First-principles data

compound, space group, method, result
ZnIrSc, "P-62m, #189", r²SCAN, bare intraband plasma frequency ħω_p 3.15 eV; smallest principal value of unscreened ħω_p 2.98 eV; lowest plasmon frequency 12.59 eV; −Re(ε)/Im(ε) at a wavelength of 633 nm 0.30; solar energy absorption of an opaque layer 42 %; VLT (10 nm film) 31 %
PdKRbBr4, "Pmmm, #47", HSE06, volume 37.2 Å³/atom